When SrRh2Ga (R-3m) is calculated with r²SCAN, the Re(ε) at 633 nm is -8.6 and the imaginary part of the dielectric function at 633 nm is 20.